Compound, Space group, Method, Result
Ca2HgSn, Fm-3m, r²SCAN+SOC, unit cell volume 441.2 Å³; number of atoms in the cell 16; volume per atom 27.57 Å³
Cu2YBaO5, "P4/mmm, #123", r²SCAN, unit cell volume (9 atoms) 111.3 Å³
TaMnNi2, I4/mmm, GGA-PBE, unit cell volume (8 atoms) 102.0 Å³; volume per atom 12.75 Å³
CuZr2Si, "Pmn2_1, #31", r²SCAN, unit cell volume 143.4 Å³; number of formula units Z 2
AlNdBa2O5, "P2_1, #4", r²SCAN+rVV10, unit cell volume (18 atoms) 296.6 Å³
Ta2WZrC4, "P-1, #2", HSE, unit cell volume 89.41 Å³; number of atoms in the cell 8; volume per atom 11.18 Å³
Ru2SiO7, C2/c, r²SCAN+rVV10, unit cell volume (Z = 4) 430.8 Å³
YCaPS, "P4/mmm, #123", HSE, unit cell volume 91.72 Å³; number of atoms in the cell 4
B1 potassium fluoride, -, r²SCAN, unit cell volume 150.3 Å³; number of formula units Z 4
MnFeNi6, P4/mmm, SevenNet-0 (machine-learned potential), unit cell volume 89.25 Å³; number of atoms in the cell 8
calcium vanadate fluoride, "P-1, #2", r²SCAN, unit cell volume (42 atoms) 564.5 Å³
tetragonal double perovskite GaSr2SbO6, -, r²SCAN+D3(BJ), unit cell volume (Z = 2) 241.6 Å³; volume per atom 12.08 Å³